DFT results

monoclinic Ca₂LaInSeS₃ [#6] | r²SCAN0 | cell volume V (Z = 1) 210.3 Å³
Ti3Nb2Mn [P21/m] | r²SCAN | cell volume V 202.2 Å³ | number of atoms in the cell 12
tetragonal RhSn₂ [#140] | r²SCAN | cell volume V (12 atoms) 236.4 Å³ | volume per atom 19.70 Å³
monoclinic TiNb₂MoAs₄ [#6] | r²SCAN | cell volume V 139.1 Å³ | number of atoms in the cell 8 | volume per atom 17.39 Å³
tetragonal ordered TaW₀.₂Mo₀.₈ [#123] | GGA-PBEsol | cell volume V 163.7 Å³ | number of atoms in the cell 10
tetragonal WRu₃FeSi₅ [#99] | MACE-MPA-0 (machine-learned potential) | cell volume V (10 atoms) 124.8 Å³ | volume per atom 12.48 Å³
Zr4Si2CN [P-3m1] | LDA | cell volume V 122.0 Å³ | number of atoms in the cell 8
FeB-type ZrGe | PET-MAD-S 1.6 (machine-learned potential) | cell volume V (8 atoms) 151.4 Å³
LaZnGe [P63/mmc] | SevenNet-l3i5 (machine-learned potential) | cell volume V (6 atoms) 140.6 Å³
Li2TaVO6 [P4/m] | GGA-PBE | cell volume V (10 atoms) 106.9 Å³
monoclinic GeSi₂ [#8] | GGA-PBE | cell volume V (24 atoms) 558.1 Å³ | volume per atom 23.25 Å³
monoclinic BiInP₂ [#8] | PET-OMat-S (machine-learned potential) | cell volume V 646.5 Å³ | number of formula units Z 6
hexagonal SnC [#186] | SevenNet-l3i5 (machine-learned potential) | cell volume V 130.9 Å³ | number of atoms in the cell 8 | volume per atom 16.37 Å³
orthorhombic Ba₂SrLa₂Cu₂Ti₃O₁₅ [#28] | r²SCAN+U | cell volume V (50 atoms) 610.5 Å³ | volume per atom 12.21 Å³
rhombohedral Ba₂Pd₆CuP [#166] | GGA-PBEsol | cell volume V (hexagonal axes, 30 atoms) 599.6 Å³ | volume per atom 19.99 Å³
rock-salt VC | GGA-PBEsol | cell volume V 69.90 Å³ | number of formula units Z 4